According to DFT (r2SCAN), ScZrAg (Cmcm) has a plasma frequency of 3.24 eV, a rms Fermi velocity of 3.01 ×10⁵ m/s, a resistivity times mean free path of 15.6 ×10⁻¹⁶ Ω m², a lowest plasma frequency of 2.53 eV, a highest plasma frequency of 3.64 eV and a resistivity times mean free path along best axis of 12.1 ×10⁻¹⁶ Ω m². At the DFT (PBEsol) level, orthorhombic Mo2Ga3Si (Fdd2) (at the lattice parameters of V2Ga3Si) shows a density of states within about 0.4 eV of the Fermi level of 0.390 states/eV per atom. At the r2SCAN+rVV10 level, Bi3TeCl7 (P3m1) shows a nearest neighbours (Bi–Cl) of 2.73 Å and a nearest neighbours (Bi–Te) of 3.00 Å. At the DFT (r2SCAN) level, hexagonal Ti2P (P-62m) shows a unscreened plasma energy of free electrons of 2.24 eV, a least unscreened plasma energy over polarisations of 2.01 eV, a lowest plasmon of 19.62 eV, a plasmonic quality −ε1/ε2 at 633 nm of 0.36, a sunlight absorbed by an opaque piece of 41 % and a daylight through a 10 nm film of 27 %. According to DFT (r2SCAN), the (111) surface of tetragonal HfNi4Be2Si2 (P4/mmm) (non-spin-polarized) has a work function of 4.49 eV. At the DFT (r2SCAN) level, trigonal In2AlN3 (P3m1) shows a lowest optical phonon at the zone centre (negative if imaginary) of 71.96 cm⁻¹, a mean lattice thermal conductivity at 300 K of 56.14 W/(m K), a lattice thermal conductivity across the c axis at 300 K of 62.30 W/(m K), a lattice thermal conductivity along the c axis at 300 K of 43.83 W/(m K) and a mean lattice thermal conductivity at 300 K with a single isotope of each element of 56.56 W/(m K). According to r2SCAN+rVV10, CdI2-type ZrSe2 (at 600 kelvin) has a median speed (heat carriers along the worst direction) of 1.6 km/s and a median lifetime (heat carriers along the worst direction) of 21 ps. According to r2SCAN with HSE06 band edges, As on the N site (AsN) in orthorhombic Mg2AsN3 (Cmc21) (on the 8b lattice site at 0.15, 0.19, 0.41) (remark: further charges may be stable) has a transition level above valence band (+3/+2) of 0.10 eV, a transition level below conduction band (+3/+2) of 4.00 eV, a transition level above valence band (+2/+1) of 0.47 eV, a transition level below conduction band (+2/+1) of 3.63 eV, a transition level above valence band (+1/0) of 1.13 eV and a transition level below conduction band (+1/0) of 2.97 eV. At the r2SCAN+rVV10 with HSE06 band edges level, In2Se3-tet/HfNBr bilayer (remark: this method failed a lab check: barrier for holes) shows a hole barrier from the lower sheet into the upper of -1.51 eV. At the DFT (r2SCAN) level, orthorhombic Pb3TiO6 (Cmc21) shows a volume of 15.5 Å³/atom. According to DFT (r2SCAN), AlB2-type YB2 (P6/mmm) has an interband ε2 (0.5 eV) of 0.00, an interband ε2 (0.75 eV) of 0.08, an interband ε2 (1 eV) of 0.51, an interband ε2 (1.25 eV) of 1.2, an interband ε2 (1.5 eV) of 5.5 and an interband ε2 (2 eV) of 7.9. At the HSE06 with spin–orbit coupling level, trigonal SrZn2N2 (P-3m1) shows a undoped Seebeck coefficient (900 K) of -599 μV/K. According to r2SCAN+rVV10, Rb2AgAsS4 (Fddd) has a hole mass (along a) of 0.93 m_e, a hole mass (along b) of 3.4 m_e and a hole mass (along c) of 8.2 m_e. At the vdW-DF3-opt2 level, orthorhombic Sc2Te3 (Fddd) shows a computed band gap of 0.00 eV. At the DFT (r2SCAN) level, hexagonal La7Ni3 (P63mc) shows a rms displacement along one axis at 0 K (La) of 0.046 Å and a rms displacement along one axis at 0 K (Ni) of 0.059 Å. According to r2SCAN with spin–orbit coupling, monoclinic MgMnV2O6 (C2/c) has an orbital moments (spins along b, V) of -0.014 μB.